First-principles data

NiAu2Zn (space group P4/mmm) by vdW-DF-C09 => unit cell volume (4 atoms) 58.31 Å³, volume per atom 14.58 Å³
NbVN2 (space group Pmc2_1) by DFT-PBEsol => volume of the conventional unit cell 76.31 Å³, number of formula units Z 2
CoNi3Mn4 (space group Im-3m) by DFT-HSE06 => unit cell volume (Z = 2) 202.5 Å³, volume per atom 12.66 Å³
BiCuTe3 (space group R3m) by DFT-PBE => unit cell volume (hexagonal axes, Z = 3) 465.9 Å³, volume per atom 31.06 Å³
ScCuMnGe2 (space group I-4m2) by DFT (LDA) => volume of the conventional unit cell 149.4 Å³, number of atoms in the cell 10, volume per atom 14.94 Å³
ordered BaS0.5Se0.5 (space group R-3m) by DFT-PBEsol => volume of the conventional unit cell (hexagonal axes, 12 atoms) 400.5 Å³
Mg2MnNi2Ga (space group C2) by DFT-r2SCAN => unit cell volume 525.6 Å³, number of atoms in the cell 36, volume per atom 14.60 Å³
Sr3InP3 (space group Pnma) by DFT-r2SCAN => volume of the unit cell (28 atoms) 778.7 Å³, volume per atom 27.81 Å³
RhOF (space group P2_1) by DFT-r2SCAN => volume of the unit cell 139.0 Å³, number of formula units Z 4
Ba2Ti2SiO8 (space group Pna2_1) by DFT-r2SCAN => volume of the unit cell 808.1 Å³, number of atoms in the cell 52
BaSrTe2 (space group P4/mmm) by DFT-r2SCAN => cell volume V 164.4 Å³, number of formula units Z 1
ordered SrZn0.5Cd1.5AlSi (space group C2) by DFT-HSE06 => volume of the unit cell 450.6 Å³, number of atoms in the cell 20